Calculated properties

## monoclinic HfO2 (P21/c), Y-for-Hf substitution
r²SCAN with HSE06 band edges results
zero phonon line (electron capture at charge 0): 4.93 eV
mean phonon energy (electron capture at charge 0): 49 meV
lower bound on the Huang Rhys factor (electron capture at charge 0): 21.7
classical barrier to nonradiative capture (electron capture at charge 0): 3.47 eV
emission peak if radiative (electron capture at charge 0): 3.86 eV

## AgGaSiS4 (I-4), Si on Ga's site, in the growth that favours it most
r²SCAN with HSE06 band edges results
formation energy with Fermi level at valence band top (charge +1): -0.94 eV
formation energy with Fermi level at valence band top (charge -1): 4.73 eV

## CrFeCoO4 (Imma)
r²SCAN+U results
volume: 10.4 Å³ per atom

## ZnAuPt (P2/m)
DFT-r2SCAN results
formation energy: -0.34 eV per atom

## CON6 (Pnma)
r²SCAN+rVV10 results
calculated least direct gap: 4.03 eV

## Sn6Mn6Pr (Immm)
DFT-r2SCAN results
formation energy: -0.19 eV per atom

## AuAg2 (I4/mmm), +3% biaxial strain in the (001) plane, other dimensions held
DFT-r2SCAN results
lowest optical phonon at the zone centre (negative if imaginary): 70.15 cm⁻¹

## Ca3CrN3 (P63/m)
DFT-r2SCAN results
sunlight absorbed by an opaque piece: 73 %
daylight through a 10 nm film: 48 %
width of hyperbolic range: 0.00 eV
mean interband ε2 from 800 to 2500 nm: 5.7

## GaV7 (Im-3m)
DFT-r2SCAN results
volume: 13.7 Å³ per atom

## Hf0.619Pt0.381Se2 (P-3m1), configurationally random alloy
r²SCAN+rVV10 results
mixing energy: 59.0 meV/atom
interaction parameter: 0.750 eV per shared site
density: 7.85 g/cm³
volume above Vegard's law: 2.1 %

## Zn0.125Mg0.875Al2O4 (Fd-3m), random alloy
DFT-r2SCAN results
mixing energy: -0.4 meV/atom
interaction parameter: -0.023 eV per shared site
density: 3.71 g/cm³
volume above Vegard's law: 0.0 %

## RuLa2PN (P4/nmm)
DFT-r2SCAN results
reflectance (450 nm): 37 %
reflectance (550 nm): 40 %
reflectance (633 nm): 40 %
reflectance (650 nm): 38 %

## Ni2DyP2 (I4/mmm)
DFT-r2SCAN results
electrons per atom (filled shells, Dy 5d): 2.4
band centre from the Fermi level (filled shells, Dy 5d): -3.88 eV
electrons per atom (filled shells, Ni 3d): 8.9
band centre from the Fermi level (filled shells, Ni 3d): -2.55 eV
electrons per atom (filled shells, P 3p): 3.7
band centre from the Fermi level (filled shells, P 3p): -5.38 eV

## V5C2 (C2/m)
DFT-r2SCAN results
formation energy: -0.43 eV per atom

## Sr3P14 (P21/c), at 600 K
DFT-r2SCAN results
lattice thermal conductivity: 0.40 W/(m K)
isotopically pure lattice thermal conductivity: 0.40 W/(m K)
lattice thermal conductivity in 100 nm grains: 0.39 W/(m K)
lattice thermal diffusivity: 0.24 mm²/s
isochoric heat capacity: 1.67 MJ/(m³ K)
heat capacity weighted anharmonic linewidth percent of frequency: 7.7

## VTiO4 (P2/c)
r²SCAN+U results
magnetic moment: 0.17 μB per atom

## film of monoclinic ZrSe3(001) on cubic C(111)
r²SCAN+rVV10 results
shortest distance across: 2.00 Å

## NiCsH3 (P63/mmc)
r²SCAN shifted to the HSE06 gap results
refractive index at long wavelengths: 2.11
electronic permittivity: 4.44
refractive index at 589 nm: 2.34
birefringence at long wavelengths: 0.712
birefringence at 589 nm: 1.104
onset of direct absorption at 1 per μm: 3.04 eV

## NbCu2EuSr2O8 (I4/mcm)
DFT-r2SCAN results
effective density of valence states at 300 K: 1.7e+20 per cm³
distance to the next valence band of its spin: 0.00 eV
distance to the valence top of the other spin: 0.01 eV

## GaPt5P (P4/mmm)
DFT-r2SCAN results
electrons per atom (filled shells, P 3p): 3.5
band centre from the Fermi level (filled shells, P 3p): -6.52 eV

## Mo2W2STe7 (P1)
DFT-r2SCAN results
calculated widest gap near the Fermi level: 0.678 eV
calculated gap between filled and empty levels: 0.678 eV

## Zn2HgMgSe4 (P-4m2), -3% biaxial strain in the (001) plane
WC results
lowest optical phonon at the zone centre (negative if imaginary): 17.61 cm⁻¹

## Pu2AcNa3S6 (C2/m)
DFT-r2SCAN results
energy above hull: 10 meV/atom
cohesive energy: 4.57 eV/atom
density: 5.38 g/cm³
formation energy with spin-orbit coupling: -1.971 eV/atom

## YLiOTe (P4/nmm)
DFT-r2SCAN results
field gradient Vzz (O): -0.05 ×10²¹ V/m²
field gradient's asymmetry (O): 0.00
quadrupole coupling size (O): 0.031 MHz
highest NQR line (O): 0.009 MHz
field gradient Vzz (Te): 3.62 ×10²¹ V/m²
field gradient's asymmetry (Te): 0.00

## C11H11Cl4N3OPd (P-1)
r²SCAN+rVV10 results
electron density of states mass: 5.9 m_e
effective density of conduction states at 300 K: 3.6e+20 per cm³
distance to the next conduction band: 0.17 eV
hole mass: 21 m_e
hole density of states mass: 16 m_e
effective density of valence states at 300 K: 1.6e+21 per cm³

## BeZn2MgTe4 (Pc)
DFT-r2SCAN results
volume: 28.2 Å³ per atom

## Al3Co6Y2B (P-6m2), -3% uniaxial strain along [0001]
MACE-MPA-0 (machine-learned potential) results
volume: 13.8 Å³ per atom

## CrIn2F4 (P2/m)
r²SCAN+U+rVV10 results
magnetic moment: 0.00 μB per atom

## Sn2(SO4)F2·H2O (P21/c)
r²SCAN+rVV10 results
electron effective mass: 1.30 electron masses

## Al7PtSr2 (P-4m2)
DFT-r2SCAN results
colour CIELAB (L*): 82
colour CIELAB (a*): 1
colour CIELAB (b*): 0.00
colour CIELAB (C*): 1

## TiHfGe2O8 (I-4)
HSE06+BSE results
binding energy of the lowest direct exciton: 0.628 eV
energy of the lowest bright exciton: 3.717 eV
refractive index at 589 nm with excitons: 2.316

## MgRh4 (I4/m)
DFT-r2SCAN results
width of hyperbolic range: 0.00 eV
mean interband ε2 from 800 to 2500 nm: 89